First-principles data

According to r²SCAN, GaCu3Ca4 (Pmm2) has an E above hull of 28 meV per atom, an atomisation energy per atom of 3.05 eV atom⁻¹, a DOS at EF of 0.60 per eV per atom, a Sommerfeld constant without mass enhancement of 11.28 mJ/(mol K²) and a theoretical density of 3.58 g/cm^3.
At the r²SCAN level, ordered Zr0.5Ti0.5Cr2 (F-43m) shows an E above hull of 142 meV per atom, an atomisation energy per atom of 3.91 eV atom⁻¹, a DOS at EF of 0.44 per eV per atom, a Sommerfeld constant without mass enhancement of 3.12 mJ/(mol K²) and a theoretical density of 6.39 g/cm^3.
According to r²SCAN, Sr2Pt3AlGe4 (P-4m2) has an E above hull of 75 meV per atom, an atomisation energy per atom of 4.75 eV atom⁻¹, a DOS at EF of 0.36 per eV per atom, a Sommerfeld constant without mass enhancement of 8.6 mJ/(mol K²), a theoretical density of 9.05 g/cm^3 and a ΔEf with SOC of -0.764 eV atom⁻¹.
At the r²SCAN level, InMgCa (I4/mmm) shows an E above hull of 51 meV per atom, an atomisation energy per atom of 2.43 eV atom⁻¹, a DOS at EF of 0.56 per eV per atom, a Sommerfeld constant without mass enhancement of 3.96 mJ/(mol K²) and a theoretical density of 3.51 g/cm^3.
At the r²SCAN level, Ca3Ag2Au (P4/mmm) shows an E above hull of 33 meV per atom, an atomisation energy per atom of 3.03 eV atom⁻¹, a DOS at EF of 0.78 per eV per atom, a Sommerfeld constant without mass enhancement of 10.98 mJ/(mol K²), a theoretical density of 6.02 g/cm^3 and a ΔEf with SOC of -0.464 eV atom⁻¹.
At the r²SCAN level, Sn4Rh3MnLa2 (P-4m2) shows an E above hull of 55 meV per atom, an atomisation energy per atom of 4.77 eV atom⁻¹, a DOS at EF of 0.59 per eV per atom, a Sommerfeld constant without mass enhancement of 14.0 mJ/(mol K²), a theoretical density of 8.31 g/cm^3 and a ΔEf with SOC of -0.719 eV atom⁻¹.
According to r²SCAN, ScHfGa6 (P4/mmm) has an E above hull of 10 meV per atom, an atomisation energy per atom of 3.88 eV atom⁻¹, a DOS at EF of 0.27 per eV per atom, a Sommerfeld constant without mass enhancement of 5.04 mJ/(mol K²), a theoretical density of 7.92 g/cm^3 and a ΔEf with SOC of -0.451 eV atom⁻¹.
At the r²SCAN level, ordered Ta0.5Nb0.5Mn2 (P-3m1) shows an E above hull of 0.0 meV per atom, an atomisation energy per atom of 4.63 eV atom⁻¹, a DOS at EF of 0.75 per eV per atom, a Sommerfeld constant without mass enhancement of 5.31 mJ/(mol K²), a theoretical density of 9.44 g/cm^3 and a ΔEf with SOC of -0.078 eV atom⁻¹.
According to r²SCAN, K2Ag3F8 (P4/mmm) has an E above hull of 25 meV per atom, an atomisation energy per atom of 3.19 eV atom⁻¹, a DOS at EF of 0.25 per eV per atom, a Sommerfeld constant without mass enhancement of 7.7 mJ/(mol K²) and a theoretical density of 4.42 g/cm^3.
According to r²SCAN, Sn4Pd3NiLa2 (P-4m2) has an E above hull of 24 meV per atom, an atomisation energy per atom of 4.56 eV atom⁻¹, a DOS at EF of 0.58 per eV per atom, a Sommerfeld constant without mass enhancement of 13.6 mJ/(mol K²), a theoretical density of 8.44 g/cm^3 and a ΔEf with SOC of -0.771 eV atom⁻¹.
According to r²SCAN, PtFe3Ti4 (P4/mmm) has an E above hull of 21 meV per atom, an atomisation energy per atom of 5.23 eV atom⁻¹, a DOS at EF of 0.55 per eV per atom, a Sommerfeld constant without mass enhancement of 10.48 mJ/(mol K²), a theoretical density of 8.18 g/cm^3 and a ΔEf with SOC of -0.429 eV atom⁻¹.
According to r2SCAN+rVV10, PdGeTe4 (Cmc2_1) has an E above hull of 47 meV per atom, an atomisation energy per atom of 3.24 eV atom⁻¹, a DOS at EF of 0.33 per eV per atom, a Sommerfeld constant without mass enhancement of 4.62 mJ/(mol K²), a theoretical density of 6.72 g/cm^3 and a ΔEf with SOC of -0.147 eV atom⁻¹.
At the r²SCAN level, Rh2FeV (I4/mmm) shows an E above hull of 21 meV per atom, an atomisation energy per atom of 5.38 eV atom⁻¹, a DOS at EF of 0.82 per eV per atom, a Sommerfeld constant without mass enhancement of 7.76 mJ/(mol K²) and a theoretical density of 9.78 g/cm^3.
According to r²SCAN, Na2Ni2TiS4 (C2/m) has an E above hull of 30 meV per atom, an atomisation energy per atom of 4.20 eV atom⁻¹, a DOS at EF of 0.38 per eV per atom, a Sommerfeld constant without mass enhancement of 8.10 mJ/(mol K²) and a theoretical density of 3.71 g/cm^3.
At the r²SCAN level, NiTiP (P-62m) shows an E above hull of 40 meV per atom, an atomisation energy per atom of 5.33 eV atom⁻¹, a DOS at EF of 0.57 per eV per atom, a Sommerfeld constant without mass enhancement of 4.05 mJ/(mol K²) and a theoretical density of 6.15 g/cm^3.
At the r²SCAN level, La7RhPt4 (Cm) shows an E above hull of 15 meV per atom, an atomisation energy per atom of 5.65 eV atom⁻¹, a DOS at EF of 0.71 per eV per atom, a Sommerfeld constant without mass enhancement of 20.0 mJ/(mol K²), a theoretical density of 8.76 g/cm^3 and a ΔEf with SOC of -0.984 eV atom⁻¹.